DFT results

- LiYRhAs (F-43m): vdW-DF unit cell volume 281.3 Å³, number of formula units Z 4
- NiCoV₄O₁₂ (nickel cobalt vanadium oxide) (P1): r2SCAN+U unit cell volume (54 atoms) 591.8 Å³
- Li₂PbGeS₄ (I-42m): r2SCAN unit cell volume (16 atoms) 334.9 Å³
- SbAs3O2S4 (Cm): HSE06+D3(BJ) unit cell volume (20 atoms) 373.4 Å³
- InGa2N2As (Imm2): MS-PBEl unit cell volume 195.0 Å³, number of formula units Z 2
- intermetallic Ti₄Nb₃ (R-3m): PET-OMAD-S (machine-learned potential) (remark: doubtful: it relaxed to a cell whose proportions differ from the given one's by over 8%) unit cell volume (hexagonal axes) 352.0 Å³, number of atoms in the cell 21
- CsAcTe4 (P4/nbm): r2SCAN+rVV10 unit cell volume (Z = 2) 490.9 Å³, volume per atom 40.91 Å³
- ZrTi₂Si₂ (zirconium titanium silicide) (P4/mbm): PET-OMAD-S (machine-learned potential) unit cell volume (Z = 2) 159.4 Å³
- L10 NiPt (P4/mmm): OFR2 unit cell volume (2 atoms) 25.82 Å³
- Sc₄CuO₇ (scandium copper oxide) (C2/m): HSE06 unit cell volume 264.5 Å³, number of atoms in the cell 24, volume per atom 11.02 Å³
- CoNi₅Si₃ (cobalt nickel silicide) (Amm2): r2SCAN unit cell volume (Z = 2) 191.9 Å³, volume per atom 10.66 Å³
- NaAuS₂ (sodium gold sulfide) (P4/mbm): PET-MAD-S 1.6+D3(BJ) (machine-learned potential) unit cell volume (Z = 2) 164.6 Å³, volume per atom 20.58 Å³
- intermetallic ZrVW₂ (P4/mmm): SevenNet-l3i5 (machine-learned potential) (remark: doubtful: it relaxed to a cell whose proportions differ from the given one's by over 8%) unit cell volume (4 atoms) 70.29 Å³
- BaAl₂O₄ (barium aluminum oxide) (C2): rigid-ion Morse (force field) unit cell volume (Z = 4) 413.5 Å³
- HgZn₆Ga₂S₉Cl₂ (Imm2): r2SCAN+rVV10 unit cell volume 851.6 Å³, number of formula units Z 2, volume per atom 21.29 Å³
- Pb₂OTe (R-3m): SevenNet-0 (machine-learned potential) unit cell volume (hexagonal axes, 12 atoms) 311.3 Å³
- Mg11GeTe8Se4 (P1): HSEsol unit cell volume (24 atoms) 737.3 Å³, volume per atom 30.72 Å³
- Y4AsPS3 (P-6m2): r2SCAN unit cell volume (9 atoms) 226.2 Å³
- wurtzite MgO (P63mc): PBE unit cell volume (4 atoms) 49.50 Å³, volume per atom 12.38 Å³
- ordered K₀.₅Li₀.₅BeAs (P-3m1): PET-MAD-S 1.6 (machine-learned potential) unit cell volume (6 atoms) 114.3 Å³
- ordered Cs₀.₅K₀.₅TaSe₃ (Cm): r2SCAN+rVV10 unit cell volume 577.4 Å³, number of atoms in the cell 20
- Tl₂PbS₂ (thallium lead sulfide) (R-3m): r2SCAN+rVV10 unit cell volume (hexagonal axes, 15 atoms) 426.9 Å³
- Rh4AlGa3Ge2 (Cm): PET-OMat-S (machine-learned potential) unit cell volume 319.0 Å³, number of atoms in the cell 20
- KLiCdO₂ (potassium lithium cadmium oxide) (P3m1): r2SCAN unit cell volume (5 atoms) 72.90 Å³
- Al₂PAs (P3m1): PET-OMAD-S (machine-learned potential) unit cell volume 86.55 Å³, number of formula units Z 1
- Mg₇CuO₈ (magnesium copper oxide) (R-3m): PBEsol unit cell volume (hexagonal axes, Z = 3) 447.9 Å³
- Lu₂U₃O₁₀ (lutetium uranium oxide) (P-1): r2SCAN unit cell volume 190.2 Å³, number of formula units Z 1
- NaCl-type ScBi: PBEsol unit cell volume 209.4 Å³, number of atoms in the cell 8, volume per atom 26.18 Å³
- MgSnAsP (Pna2₁): r2SCAN unit cell volume 421.0 Å³, number of formula units Z 4
- Sc₆WO₁₂ (scandium tungsten oxide) (R-3): r2SCAN unit cell volume (hexagonal axes, 57 atoms) 645.2 Å³
- Cu₄Mo₅O₁₇ (copper molybdenum oxide) (P-1): r2SCAN unit cell volume 624.5 Å³, number of atoms in the cell 52, volume per atom 12.01 Å³
- DyZr₃N₂ (dysprosium zirconium nitride) (C2/c): r2SCAN unit cell volume (72 atoms) 1220 Å³